Simulation summary

La₄Bi₂AsSe (P2/m, monoclinic) was studied in r2SCAN+rVV10, where its bulk modulus B0 equals 63 GPa.
Within DFT-r2SCAN, Zr₃GeC (Cmcm, orthorhombic) is found to have a bulk modulus B0 of 153 GPa.
NbPd₅Cu₂ (I4/mmm, tetragonal) was studied in DFT-r2SCAN, where its bulk modulus B0 equals 191 GPa.
Ti₂NiIrCu₂Al₂ (P4̄m2, tetragonal) was studied in DFT-r2SCAN, where its bulk modulus B0 equals 179 GPa.